In2 Sc5 Si1 in I4/mcm
functional: r²SCAN
electrons per atom (filled shells, Si 3p): 3.2
band centre from the Fermi level (filled shells, Si 3p): -2.78 eV